Calculated properties

| Crystal | Space group | Theory | Result |
|---|---|---|---|
| ScPd₁₄Au | P4/mmm | r2SCAN meta-GGA | Sc 3d PDOS per atom integrated over occupied states 1.6; occupied Sc 3d band center relative to the Fermi level -2.74 eV; Pd 4d PDOS per atom integrated over occupied states 9.3; occupied Pd 4d band center relative to the Fermi level -2.45 eV; Au 5d PDOS per atom integrated over occupied states 9.7; occupied Au 5d band center relative to the Fermi level -4.17 eV |
| C₁₃H₁₂N₄O₂ | P1̄ | r2SCAN+rVV10 | C 2p PDOS per atom integrated over occupied states 2.6; band center ε_2p − E_VBM of occupied C states -5.80 eV; H 1s PDOS per atom integrated over occupied states 0.6; band center ε_1s − E_VBM of occupied H states -7.16 eV; O 2p PDOS per atom integrated over occupied states 4.7; band center ε_2p − E_VBM of occupied O states -5.11 eV |
| Y₅Zn₂Ga | I4/mcm | r2SCAN meta-GGA | Ga 4p PDOS per atom integrated over occupied states 2.8; occupied Ga 4p band center relative to the Fermi level -1.51 eV |
| Ba₂Rh₄Ge₅ | Cmcm | r2SCAN meta-GGA | Ba 5p PDOS per atom integrated over occupied states 6.0; occupied Ba 5p band center relative to the Fermi level -13.65 eV; Rh 4d PDOS per atom integrated over occupied states 8.4; occupied Rh 4d band center relative to the Fermi level -2.99 eV; Ge 4s PDOS per atom integrated over occupied states 1.5; occupied Ge 4s band center relative to the Fermi level -8.85 eV |
| TiPd₃Pt₄ | I4/mmm | r2SCAN meta-GGA | Ti 3d PDOS per atom integrated over occupied states 2.7; occupied Ti 3d band center relative to the Fermi level -3.01 eV; Pd 4d PDOS per atom integrated over occupied states 9.3; occupied Pd 4d band center relative to the Fermi level -2.92 eV; Pt 5d PDOS per atom integrated over occupied states 9.0; occupied Pt 5d band center relative to the Fermi level -3.37 eV |
| Tl₂HgUI₆ | P1 | r2SCAN+U | U 5f PDOS per atom integrated over occupied states 2.8; band center ε_5f − E_VBM of occupied U states -0.77 eV; I 5p PDOS per atom integrated over occupied states 5.2; band center ε_5p − E_VBM of occupied I states -1.29 eV |
| Cs2MgZnCl6 | R-3m | r2SCAN+rVV10 | Cs 5p PDOS per atom integrated over occupied states 6.0; band center ε_5p − E_VBM of occupied Cs states -5.74 eV; Zn 3d PDOS per atom integrated over occupied states 10; band center ε_3d − E_VBM of occupied Zn states -4.96 eV; Cl 3p PDOS per atom integrated over occupied states 5.7; band center ε_3p − E_VBM of occupied Cl states -1.26 eV |
| BaYGa | P4/nmm | r2SCAN meta-GGA | Ga 4p PDOS per atom integrated over occupied states 3.2; occupied Ga 4p band center relative to the Fermi level -1.12 eV |
| Fe3OF5 | Pmn21 | r2SCAN+U | Fe 3d PDOS per atom integrated over occupied states 6.0; band center ε_3d − E_VBM of occupied Fe states -4.69 eV; O 2p PDOS per atom integrated over occupied states 5.2; band center ε_2p − E_VBM of occupied O states -3.93 eV; F 2p PDOS per atom integrated over occupied states 5.7; band center ε_2p − E_VBM of occupied F states -5.85 eV |
| Ti₅Ge₂Bi | I4/mcm | r2SCAN meta-GGA | Ti 3d PDOS per atom integrated over occupied states 3.0; occupied Ti 3d band center relative to the Fermi level -1.31 eV; Ge 4s PDOS per atom integrated over occupied states 1.4; occupied Ge 4s band center relative to the Fermi level -9.12 eV; Ge 4p PDOS per atom integrated over occupied states 3.2; occupied Ge 4p band center relative to the Fermi level -3.11 eV |
| CuMg₃₀TiO₃₂ | P4/mmm | r2SCAN+U | Cu 3d PDOS per atom integrated over occupied states 9.9; band center ε_3d − E_VBM of occupied Cu states -0.80 eV; Ti 3d PDOS per atom integrated over occupied states 2.2; band center ε_3d − E_VBM of occupied Ti states -4.13 eV; O 2p PDOS per atom integrated over occupied states 5.5; band center ε_2p − E_VBM of occupied O states -5.32 eV |
| FeRh₈ | I4/mmm | r2SCAN meta-GGA | Fe 3d PDOS per atom integrated over occupied states 6.4; occupied Fe 3d band center relative to the Fermi level -3.66 eV; Rh 4d PDOS per atom integrated over occupied states 8.2; occupied Rh 4d band center relative to the Fermi level -3.08 eV |
| SmCoGe | Pnma | r2SCAN meta-GGA | Ge 4p PDOS per atom integrated over occupied states 3.1; occupied Ge 4p band center relative to the Fermi level -2.79 eV |
| Ba₂Yb(BO₃)₂Cl | P2₁/m | r2SCAN meta-GGA | B 2p PDOS per atom integrated over occupied states 1.1; band center ε_2p − E_VBM of occupied B states -4.30 eV; O 2p PDOS per atom integrated over occupied states 5.0; band center ε_2p − E_VBM of occupied O states -2.65 eV; Cl 3p PDOS per atom integrated over occupied states 5.8; band center ε_3p − E_VBM of occupied Cl states -2.36 eV |
| MnAu6In | P4/mmm | r2SCAN meta-GGA | In 5p PDOS per atom integrated over occupied states 2.5; occupied In 5p band center relative to the Fermi level -4.21 eV |
| Sc2Pt4InGe | Amm2 | r2SCAN meta-GGA | In 5p PDOS per atom integrated over occupied states 2.3; occupied In 5p band center relative to the Fermi level -3.64 eV; Ge 4s PDOS per atom integrated over occupied states 1.5; occupied Ge 4s band center relative to the Fermi level -9.22 eV; Ge 4p PDOS per atom integrated over occupied states 2.9; occupied Ge 4p band center relative to the Fermi level -4.22 eV |